Simulation summary

formula	space group	case	theory	atomic volume [Å³ per atom]
AgInTeS	No. 24	-	PET-OMat-S+D3(BJ) (machine-learned potential)	28.4
SbPSSe2	No. 8	-	r2SCAN+D3(BJ)	25.2
InGaN2	P-4m2	+1% biaxial strain in the (100) plane	PBEsol	13.5
Ba2MnN3	Cmce	-	r²SCAN	17.8
La2C2S	No. 15	-	r²SCAN	20.8
zirconium disulphide	No. 186	+1% uniaxial strain along [11-20]	rVV10	23.5
TaNbMo2	No. 225	-	SevenNet-l3i5 (machine-learned potential)	17.0
AgAuTe	No. 98	-	r2SCAN+rVV10	24.3
PdSiS4	No. 12	-	rVV10	19.1
GaSc2In3N6	No. 156	-	r²SCAN	11.7
SrCaPtCuAl4	No. 5	Amm2 order	PBEsol	20.2
HfZr3Se4H8	No. 160	-	AM05	11.8